Calculated properties

Crystal, Space group, Method, Result
Ti4Pt, R-3m, r²SCAN, volume of the conventional unit cell (hexagonal axes) 241.0 Å³; number of atoms in the cell 15; volume per atom 16.07 Å³
BaZrGa6, "P4/mmm, No. 123", PET-OMat-S (machine-learned potential), unit-cell volume 171.8 Å³; number of atoms in the cell 8
NaH6TeO6F, R3, PBEsol, "cell volume V (hexagonal axes, Z = 3) 412.0 Å³"
SrAu5, "P6/mmm, No. 191", SevenNet-0 (machine-learned potential), unit cell volume 132.5 Å³; number of atoms in the cell 6
AgAl5, "P-3m1, No. 164", LDA, unit-cell volume (6 atoms) 94.93 Å³; volume per atom 15.82 Å³
BaSrIn4O8, "P1, No. 1", MACE-MPA-0 (machine-learned potential), volume of the conventional unit cell 232.9 Å³; number of formula units Z 1
L12 TiNi3, -, LDA, unit-cell volume 43.64 Å³; number of formula units Z 1
Li8Bi2PdO10, C2/m, r²SCAN, unit-cell volume (Z = 2) 432.6 Å³
B2 iron rhodium, "Pm-3m, No. 221", r2SCAN+rVV10, unit cell volume (Z = 1) 26.52 Å³
LuSi2NbO8, "I-4m2, No. 119", PBE, unit cell volume (24 atoms) 267.3 Å³
ZnSc2In, Pmmm, PBEsol, unit cell volume 79.03 Å³; number of formula units Z 1
LuReNiAl, F-43m, PET-OMat-S (machine-learned potential), volume of the unit cell 255.0 Å³; number of atoms in the cell 16
Na3LuF6, "R3, No. 146", r2SCAN0, unit cell volume (hexagonal axes) 418.5 Å³; number of atoms in the cell 30
WTi3Si3Ge, "Pm, No. 6", LDA, unit-cell volume (Z = 1) 116.2 Å³; volume per atom 14.53 Å³
HoInS2, "R-3m, No. 166", r2SCAN+rVV10, conventional cell volume (hexagonal axes) 298.9 Å³; number of atoms in the cell 12
Zn3OsW4O16, "P2/c, No. 13", r2SCAN+U, unit cell volume (48 atoms) 526.6 Å³; volume per atom 10.97 Å³
Co2AgCu3, Pm, MACE-MPA-0 (machine-learned potential), unit cell volume 76.14 Å³; number of atoms in the cell 6; volume per atom 12.69 Å³
LiAuH2, "R-3m, No. 166", mBEEF, unit cell volume (hexagonal axes) 127.4 Å³; number of formula units Z 3
ZnTe, F-43m, PBE, volume of the conventional unit cell 236.4 Å³; number of atoms in the cell 8
LiSmS2, "R-3m, No. 166", PBEsol, "cell volume (hexagonal axes, 12 atoms) 244.3 Å³"
CoPdAgIn, "Pmmm, No. 47", HSE06, unit cell volume 66.03 Å³; number of formula units Z 1
Cd4P2I3, "Pa-3, No. 205", r²SCAN, volume of the conventional unit cell 2148 Å³; number of formula units Z 8
MnRhB, Pnma, r²SCAN, conventional cell volume 136.3 Å³; number of atoms in the cell 12; volume per atom 11.36 Å³
InGaS2, "I4/mcm, No. 140", PET-OMAD-S (machine-learned potential), unit cell volume 354.3 Å³; number of atoms in the cell 16; volume per atom 22.15 Å³
NaBa2CuThSe5, "Cm, No. 8", r2SCAN+rVV10, unit cell volume 566.2 Å³; number of atoms in the cell 20; volume per atom 28.31 Å³
Ag7Cu, "Fmmm, No. 69", GFN1-xTB (tight binding), cell volume V 587.3 Å³; number of formula units Z 4
pyrite-type zinc diselenide, -, PBEsol, unit cell volume 243.6 Å³; number of atoms in the cell 12
Rb4CdNp3O12, Im-3m, r2SCAN+U, unit cell volume (40 atoms) 632.8 Å³
NaMn2Cl6, "C2/m, No. 12", r2SCAN+U, cell volume V 430.6 Å³; number of formula units Z 2
MgV3O7, "Pnma, No. 62", r2SCAN+U, conventional cell volume 526.7 Å³; number of atoms in the cell 44
W3Mo2C5, "P-6m2, No. 187", PBEsol, volume of the unit cell 102.4 Å³; number of formula units Z 1
Fe2CoB2, "P4/mbm, No. 127", r²SCAN, unit cell volume 86.70 Å³; number of atoms in the cell 10